Calculated properties

With BEEF-vdW, we obtain for Nb2PdNiZn2In2 (P-4m2) a density of states within about 0.2 eV of the Fermi energy of 0.865 states/eV per atom. With r²SCAN+SOC, we obtain for tetragonal InTi3 (P4/mmm) a density of states within about 0.2 eV of the Fermi energy of 1.294 states/eV per atom and a mean magnitude of the group velocity on the Fermi surface of 2.446 10⁵ m/s.